We ran DFT (LDA) on monoclinic Ba4CoCuO6 (C2/m) and found that its density of states within about 0.4 eV of the Fermi level is 0.427 states/eV per atom, its spin polarisation near the Fermi level is -79.99 % and its largest spin moment on one atom is 1.520 μB.

We ran r²SCAN+D3(BJ) on Cr substituting for Sb (3-fold site) in Sb2AsS2 (C2/m) (1 in 12) and found that its substitution energy is 0.23 eV.

When La2CuSbS6 (P21/c) is calculated with DFT-r2SCAN, the bulk over shear modulus is 3.30, the longitudinal sound speed is 4.55 km/s, the transverse sound speed is 2.11 km/s, the mean sound speed is 2.38 km/s, the Debye temperature is 252 K and the minimum lattice thermal conductivity is 0.62 W/(m K).

We ran r²SCAN with HSE06 band edges on N on O's site in Y3InO6 (R-3) (site 18f at 0.03 0.21 0.4) and found that its zero phonon line (electron capture at charge 0) is 2.92 eV, its relaxation energy (electron capture at charge 0) is 0.92 eV, its mean phonon energy (electron capture at charge 0) is 50 meV, its lower bound on the Huang Rhys factor (electron capture at charge 0) is 18.5 and its emission peak if radiative (electron capture at charge 0) is 2.00 eV.

When trigonal B3PAsSb (P3m1) is calculated with N12, the hole mass (harmonic mean over directions) is 0.267 m_e, the shear modulus (Hill average) is 119.2 GPa, the Young's modulus (Hill average) is 275.3 GPa, the elastic constant C11 is 298.0 GPa and the elastic constant C12 is 52.19 GPa.

We ran DFT-HSE06 on Cs2NpO2Br4 (C2/m) and found that its calculated least direct gap is 2.64 eV.

We ran r²SCAN+D3(BJ) on a two-dimensional structure of triclinic BiTeSe4 (P-1) (3 layers) and found that its cleavage energy is 0.39 J/m2.

When tetragonal SrY2Ga2 (P4/mbm) is calculated with DFT-r2SCAN, the field gradient Vzz (Y) is 6.50 ×10²¹ V/m² and the field gradient's asymmetry (Y) is 0.10.

We ran DFT-r2SCAN on triclinic Sr2YF8 (P-1) and found that its elastic constant (C45) is 1.1 GPa, its elastic constant (C46) is 8.6 GPa and its elastic constant (C56) is 6.3 GPa.

When orthorhombic AuSn4(110) covered by rhombohedral LiPb(01-12) is calculated with r²SCAN+rVV10, the work of separation is 0.98 J/m², the shortest distance across is 2.66 Å and the contact potential is -0.69 eV.

When trigonal yttrium oxysulphide (at 300 K) is calculated with DFT-r2SCAN, the frequency below which heat is carried in 100 nm grains (50%) is 117 cm-1 and the frequency below which heat is carried in 100 nm grains (90%) is 227 cm-1.

We ran DFT-r2SCAN on hexagonal La2Ag6Ga3 (P-62m) and found that its mean Bader basin volume (La) is 23.6 Å³, its mean Bader basin volume (Ag) is 21.7 Å³ and its mean Bader basin volume (Ga) is 19.4 Å³.

We ran r²SCAN+rVV10 on monoclinic MnSe5 (P2/m) and found that its Neel temperature is 168 K, its mean field temperature is 246 K, its Curie Weiss temperature is 14 K, its magnon bandwidth is 75 meV, its fastest magnon speed is 19 km/s and its slowest magnon speed is 8.7 km/s.

We ran optB88-vdW on Na6Ag7 (R-3m) and found that its formation energy is -0.10 eV/atom.

When rhombohedral ordered Ta1.5Nb1.5Te (R32) (1 + 1 superlattice) is calculated with SCAN, the density of states within about 0.4 eV of the Fermi level is 0.493 states/eV per atom.

We ran PET-OMat-S (machine-learned potential) on cubic Pt6AuSb (Fm-3m) and found that its shear modulus (Hill average) is 26.50 GPa, its Young's modulus (Hill average) is 76.04 GPa, its elastic constant C11 is 211.6 GPa, its elastic constant C12 is 186.5 GPa, its elastic constant C44 is 43.48 GPa and its Poisson's ratio (Hill average) is 0.435.

We ran DFT-r2SCAN on orthorhombic Ca4Cu3Ag (Pmm2) (remark: metallic, and in good metals electrons carry most of the heat) and found that its bulk over shear modulus is 2.08, its longitudinal sound speed is 4.09 km/s, its transverse sound speed is 2.21 km/s, its mean sound speed is 2.47 km/s, its Debye temperature is 253 K and its minimum lattice thermal conductivity is 0.56 W/(m K).

When tetragonal CsRbReO4 (I-4) is calculated with r²SCAN+rVV10, the sizes of spin moments (with spin-orbit coupling, Re) is 0.27 μB.

We ran DFT-r2SCAN on BaSrCa2Pt (P4/mmm) and found that its states at the Fermi level per eV per atom of its element (Ba 5d) is 1.04, its states at the Fermi level per eV per atom of its element (Sr 4d) is 0.56, its states at the Fermi level per eV per atom of its element (Ca 3d) is 0.36 and its states at the Fermi level per eV per atom of its element (Pt 5d) is 0.070.

When the PbZr0.25Sn0.75O3/PbSnO3 heterojunction, (001) orientation, at the in-plane lattice constant of PbZr0.25Sn0.75O3 is calculated with a dielectric-dependent hybrid + spin-orbit coupling (remark: this method failed a lab check: barrier for electrons), the electron barrier from the first layer into the second is -0.779 eV.

We ran DFT-r2SCAN on monoclinic Ba5Ge4 (C2/m) and found that its nearest neighbours (Ge–Ge) is 2.63 Å and its nearest neighbours (Ba–Ge) is 3.42 Å.

We ran DFT-r2SCAN on orthorhombic MnPd2Zn (Pmmm) and found that its field gradient Vzz (Mn) is -1.95 ×10²¹ V/m², its field gradient's asymmetry (Mn) is 0.16, its quadrupole coupling size (Mn) is 15.5 MHz, its highest NQR line (Mn) is 4.63 MHz, its field gradient Vzz (Pd) is 4.73 ×10²¹ V/m² and its field gradient's asymmetry (Pd) is 0.02.

When electrons in Ba3SrSn2O6 (P-3m1) is calculated with r²SCAN + spin-orbit coupling, the Seebeck coefficient at 600 K (doping 1e+18 per cm³) is -609 μV/K, the Seebeck coefficient at 600 K (doping 1e+19 per cm³) is -412 μV/K, the Seebeck coefficient at 600 K (doping 1e+20 per cm³) is -226 μV/K and the Seebeck coefficient at 600 K (doping 1e+21 per cm³) is -109 μV/K.

When cubic ordered Mg0.75Cd0.25Po (P-43m) is calculated with r²SCAN+rVV10, the formation energy is -0.62 eV/atom.